Simulation summary

- In5NP3As (R3m): r²SCAN cell volume V (hexagonal axes) 724.3 Å³, number of formula units Z 3
- Pd₃Se₂ (palladium selenide) (R32, No. 155): WC conventional cell volume (hexagonal axes) 280.0 Å³, number of atoms in the cell 15
- Ge₂NbO₈Y (I4̄, No. 82): CAM-B3LYP unit-cell volume (24 atoms) 253.7 Å³
- In₃Au₃GaSb (indium gold gallium antimonide) (R3m, No. 160): GGA-PBEsol (remark: doubtful: it relaxed to a cell whose proportions differ from the given one's by over 8%) volume of the conventional unit cell (hexagonal axes) 540.4 Å³, number of formula units Z 3
- BaIr₂O₆ (barium iridium oxide) (P3̄1m, No. 162): r²SCAN cell volume (Z = 1) 135.9 Å³
- BrClCu₂ (P4̄m2, No. 115): r2SCAN+rVV10 volume of the unit cell 81.80 Å³, number of formula units Z 1
- HfTi3O8 (Immm): GFN1-xTB (tight binding) unit cell volume (48 atoms) 466.7 Å³
- SSeZn₂ (Cm, No. 8): GGA-PBEsol unit cell volume (16 atoms) 332.0 Å³, volume per atom 20.75 Å³